Calculated properties

Task: estimate the r2SCAN+rVV10 result for trigonal tin sesquiselenide [P-3m1, trigonal] (remark: metallic, and in good metals electrons carry most of the heat).
Answer: electronic part of the thermal conductivity (WF law, r2SCAN, 300 K) 6.0 W/mK, bulk-to-shear modulus ratio 2.16, vl 3.18 km s⁻¹, shear-wave speed cs 1.70 km s⁻¹, Debye-averaged speed of sound 1.90 km s⁻¹, θD 191 K and κph,min 0.42 W/mK

Task: estimate the r2SCAN result for tetragonal NiCuSn4 [P4/mmm, tetragonal] (remark: metallic, and in good metals electrons carry most of the heat).
Answer: κel at 300 K from the Wiedemann–Franz relation 66 W/mK, bulk-to-shear modulus ratio 3.44, vl 3.82 km s⁻¹, shear-wave speed cs 1.75 km s⁻¹, Debye-averaged speed of sound 1.97 km s⁻¹, θD 212 K and κph,min 0.53 W/mK

Q: What does r2SCAN give for Mg3TaIr4 [P4/mmm] (remark: metallic, and in good metals electrons carry most of the heat)?
A: The κel at 300 K from the Wiedemann–Franz relation is 170 W/mK, the bulk-to-shear modulus ratio is 1.83, the vl is 4.85 km s⁻¹, the shear-wave speed cs is 2.72 km s⁻¹, the Debye-averaged speed of sound is 3.03 km s⁻¹, the θD is 366 K and the κph,min is 0.94 W/mK.

Task: estimate the r2SCAN result for TiRhIrGa [I-4m2] (remark: metallic, and in good metals electrons carry most of the heat).
Answer: κel at 300 K from the Wiedemann–Franz relation 37 W/mK, bulk-to-shear modulus ratio 2.18, vl 5.60 km s⁻¹, shear-wave speed cs 2.99 km s⁻¹, Debye-averaged speed of sound 3.34 km s⁻¹, θD 411 K and κph,min 1.1 W/mK

Q: What does r2SCAN give for cubic YbPdH3 [Pm-3m, cubic] (remark: metallic, and in good metals electrons carry most of the heat)?
A: The κel at 300 K from the Wiedemann–Franz relation is 86 W/mK, the bulk-to-shear modulus ratio is 2.48, the vl is 4.20 km s⁻¹, the shear-wave speed cs is 2.15 km s⁻¹, the Debye-averaged speed of sound is 2.41 km s⁻¹, the θD is 333 K and the κph,min is 1.0 W/mK.

Task: estimate the r2SCAN result for Hf4C2SbAs [P-6m2] (remark: metallic, and in good metals electrons carry most of the heat).
Answer: κel at 300 K from the Wiedemann–Franz relation 13 W/mK, bulk-to-shear modulus ratio 2.31, vl 4.72 km s⁻¹, shear-wave speed cs 2.47 km s⁻¹, Debye-averaged speed of sound 2.76 km s⁻¹, θD 323 K and κph,min 0.83 W/mK

Task: estimate the r2SCAN result for ScPdIn5 [P4/mmm] (remark: metallic, and in good metals electrons carry most of the heat).
Answer: κel at 300 K from the Wiedemann–Franz relation 43 W/mK, bulk-to-shear modulus ratio 2.87, vl 3.74 km s⁻¹, shear-wave speed cs 1.82 km s⁻¹, Debye-averaged speed of sound 2.05 km s⁻¹, θD 217 K and κph,min 0.52 W/mK

Task: estimate the r2SCAN result for HoTl [Pm-3m] (remark: metallic, and in good metals electrons carry most of the heat).
Answer: κel at 300 K from the Wiedemann–Franz relation 22 W/mK, bulk-to-shear modulus ratio 3.21, vl 2.76 km s⁻¹, shear-wave speed cs 1.30 km s⁻¹, Debye-averaged speed of sound 1.46 km s⁻¹, θD 146 K and κph,min 0.34 W/mK

Task: estimate the r2SCAN result for tetragonal Pd5Au2In [I4/mmm, tetragonal] (remark: metallic, and in good metals electrons carry most of the heat).
Answer: κel at 300 K from the Wiedemann–Franz relation 88 W/mK, bulk-to-shear modulus ratio 3.67, vl 4.09 km s⁻¹, shear-wave speed cs 1.83 km s⁻¹, Debye-averaged speed of sound 2.06 km s⁻¹, θD 244 K and κph,min 0.68 W/mK

Q: What does r2SCAN+rVV10 give for Hf3Se2 [I4/mmm] (remark: metallic, and in good metals electrons carry most of the heat)?
A: The electronic part of the thermal conductivity (WF law, r2SCAN, 300 K) is 26 W/mK, the bulk-to-shear modulus ratio is 1.35, the vl is 3.55 km s⁻¹, the shear-wave speed cs is 2.17 km s⁻¹, the Debye-averaged speed of sound is 2.40 km s⁻¹, the θD is 258 K and the κph,min is 0.58 W/mK.

Q: What does r2SCAN give for VMoGe4 [C2/m] (remark: metallic, and in good metals electrons carry most of the heat)?
A: The κel at 300 K from the Wiedemann–Franz relation is 33 W/mK, the bulk-to-shear modulus ratio is 1.15, the vl is 6.28 km s⁻¹, the shear-wave speed cs is 3.98 km s⁻¹, the Debye-averaged speed of sound is 4.38 km s⁻¹, the θD is 531 K and the κph,min is 1.3 W/mK.

Task: estimate the r2SCAN result for YRh4Si2 [Pnma] (remark: metallic, and in good metals electrons carry most of the heat).
Answer: Wiedemann–Franz estimate of the electron thermal conductivity in PBEsol at 300 K 12 W/mK, bulk-to-shear modulus ratio 2.64, vl 5.75 km s⁻¹, shear-wave speed cs 2.88 km s⁻¹, Debye-averaged speed of sound 3.23 km s⁻¹, θD 392 K and κph,min 1.1 W/mK